ordered CsLaS₀.₅Se₁.₅ [P3m1], -0.75% biaxial strain parallel to (0001) by r2SCAN meta-GGA -> min. optical phonon freq. at Γ (imag. as negative) 31.75 cm⁻¹, average ε_∞ 4.730, long-wavelength index of refraction (isotropic average) 2.175, extraordinary minus ordinary refractive index -0.175
InS [R3m], electrons by r2SCAN with spin–orbit coupling -> Seebeck coefficient S at T = 900 K and doping concentration 1e+18 cm⁻³ -431 μV K⁻¹, Seebeck coefficient S at T = 900 K and doping concentration 1e+19 cm⁻³ -241 μV K⁻¹, Seebeck coefficient S at T = 900 K and doping concentration 1e+20 cm⁻³ -113 μV K⁻¹
Ru2Al3 [I4/mmm], +2.25% shear strain between [100] and [001] by r2SCAN+rVV10 -> electronic density of states near the Fermi level (within about 0.2 eV) 0.249 states/eV per atom
Ag₄Pd₄Au₂Po₄Te₇ [C2/m] by r2SCAN+rVV10 -> bulk resistivity times mean free path, ρ_0λ 20.7 10⁻¹⁶ Ω m², minimum ρλ over the transport axes 19.3 10⁻¹⁶ Ω m², (ρλ)_max (worst axis) 22.8 10⁻¹⁶ Ω m², transport spin polarization (negative if minority spins dominate) 0.00 %
ZrPt₂S₃Se₃ [P3m1] by vdW-DF (remark: doubtful: it includes the strain energy of another functional's geometry) -> formation energy per atom -0.69 eV atom⁻¹
LaSnOS2 [P4/nmm] by r2SCAN meta-GGA -> computed band gap with SOC 0.00 eV
HfTaSi2O7 [C2] by r2SCAN meta-GGA -> formation energy per atom -2.79 eV atom⁻¹
cubic Ca₂Sn [Fm3̄m], mobile electrons by r2SCAN with spin–orbit coupling (remark: The undoped crystal's own electrons and holes change the coefficient by 10 μV/K or more up to 10¹⁹ per cm³ at 900 K, and the second set's often at heavier doping and lower temperature too. Those values hang on the gap, and on giving electrons and holes the same relaxation time. r2SCAN usually makes a gap too narrow. HSE06 gives these bands a gap of 0.93 eV) -> Seebeck coefficient S at T = 300 K and doping concentration 1e+18 cm⁻³ -482 μV K⁻¹, Seebeck coefficient S at T = 300 K and doping concentration 1e+19 cm⁻³ -287 μV K⁻¹, Seebeck coefficient S at T = 300 K and doping concentration 1e+20 cm⁻³ -118 μV K⁻¹, Seebeck coefficient S at T = 300 K and doping concentration 1e+21 cm⁻³ -34 μV K⁻¹
TiGeSeTe₃ [Cmc2₁], lattice parameters set to ZrGeSeTe₃ values by r2SCAN+D3(BJ) -> mean NN distance 2.628 Å, mean distance d_avg of the 8 nearest atoms from the Ti site 2.856 Å
RhPdSi2 [Pmc21] by r2SCAN meta-GGA -> electron occupation of the 4d subshell per rhodium atom 8.4, band center ε_4d − E_F of occupied Rh states -3.51 eV, electron occupation of the 4d subshell per palladium atom 9.2, band center ε_4d − E_F of occupied Pd states -4.37 eV, electron occupation of the 3p subshell per silicon atom 2.7, band center ε_3p − E_F of occupied Si states -4.33 eV
anatase (TiO₂), Pb_Ti center, in the growth limit that most favours this defect by r2SCAN with HSE06 band edges -> defect formation energy at the valence band maximum (q = 0) 2.17 eV
SnPbMg₂Se₂Te₂ [P3m1], 1/1 superlattice by PET-OMat-S (machine-learned potential) -> G_VRH 8.44 GPa, Young's modulus (Voigt–Reuss–Hill average) 22.90 GPa, maximum zone-centre vibrational frequency of the computational cell 257.0 cm⁻¹, isotropic Poisson ratio (VRH) 0.357, v_L (polycrystal) 2.756 km/s, aggregate shear-wave velocity V_S 1.300 km/s
V-W-Al compound V₆WAl₂ [P3̄1m] by r2SCAN meta-GGA -> electron occupation of the 3d subshell per vanadium atom 4.0, band center ε_3d − E_F of occupied V states -1.36 eV, electron occupation of the 5d subshell per tungsten atom 5.0, band center ε_5d − E_F of occupied W states -2.52 eV, electron occupation of the 3p subshell per aluminum atom 2.6, band center ε_3p − E_F of occupied Al states -3.01 eV
Pd₂SnTe₃ (palladium tin telluride) [P3̄m1] by r2SCAN+rVV10 -> incompressibility 62 GPa
cubic Pb₂MgWO₆ by r2SCAN meta-GGA (remark: has imaginary modes; without LO-TO splitting) -> maximum zone-center phonon frequency (no LO-TO splitting) 849 cm⁻¹
Ti-Ni compound Ti₅Ni₃ [Cmcm] by r2SCAN meta-GGA (remark: the magnetic order is undecided) -> magnetization M 0.00 μ_B/atom